First-principles data

Compound, Space group, Method, Result
La₃IrPt₂Sn₃, P6̄2m, DFT-r2SCAN, magnetic moment per atom 0.0 μ_B/atom
GdPt8, I4/mmm, DFT-PBE, G-modulus 68 GPa; Young's modulus E 183 GPa